DFT (r2SCAN) predicts that Sr2Pd9Al16 in Immm has an interband imaginary permittivity ε″ at 0.5 eV of 77, an interband imaginary permittivity ε″ at 0.75 eV of 55, an interband imaginary permittivity ε″ at 1 eV of 38, an interband imaginary permittivity ε″ at 1.25 eV of 29, an interband imaginary permittivity ε″ at 1.5 eV of 23 and an interband imaginary permittivity ε″ at 2 eV of 12.
DFT (r2SCAN) gives CuGa3 in P4/mmm, #123 an interband imaginary permittivity ε″ at 3 eV of 7.5 and an interband imaginary permittivity ε″ at 5 eV of 3.2.